DFT results

We ran r²SCAN on Ca4AuO5 [I4/m] and found that its unit cell volume (Z = 2) is 274.0 Å³.

When SnGe9 [Imm2] is calculated with DFT-LDA, the unit-cell volume is 478.3 Å³, the number of formula units Z is 2 and the volume per atom is 23.91 Å³.